{"formula": "Co2MnSi (Fm-3m, 16 atoms per cell)", "source": "experimental", "cell volume [Å³]": 180.7}